First-principles data

AgAl₅ (P4/mmm, tetragonal) was studied in r2SCAN meta-GGA, where its convex hull distance ΔE_hull equals 28 meV per atom, its cohesive energy (E_coh) equals 3.46 eV/atom, its DOS at EF equals 0.35 per eV per atom, its γ_band equals 4.98 mJ/(mol K²) and its theoretical density equals 4.16 g/cm^3.

La₅Zn₂Sn₅ (C2/m, monoclinic) was studied in r2SCAN meta-GGA, where its convex hull distance ΔE_hull equals 67 meV per atom, its cohesive energy (E_coh) equals 4.02 eV/atom, its DOS at EF equals 0.51 per eV per atom, its γ_band equals 14.5 mJ/(mol K²), its theoretical density equals 6.69 g/cm^3 and its formation energy E_f calculated with spin–orbit coupling (SOC) equals -0.781 eV/atom.

Sc₂GeTe (R3̄m, rhombohedral) was studied in r2SCAN meta-GGA, where its convex hull distance ΔE_hull equals 20 meV per atom, its cohesive energy (E_coh) equals 4.73 eV/atom, its DOS at EF equals 0.13 per eV per atom, its γ_band equals 1.24 mJ/(mol K²), its theoretical density equals 5.15 g/cm^3 and its formation energy E_f calculated with spin–orbit coupling (SOC) equals -1.180 eV/atom.

Bi₂SeI (R3̄m, rhombohedral) was studied in r2SCAN+rVV10, where its convex hull distance ΔE_hull equals 26 meV per atom, its cohesive energy (E_coh) equals 2.65 eV/atom, its DOS at EF equals 0.02 per eV per atom, its γ_band equals 0.20 mJ/(mol K²), its theoretical density equals 7.32 g/cm^3 and its formation energy E_f calculated with spin–orbit coupling (SOC) equals -0.288 eV/atom.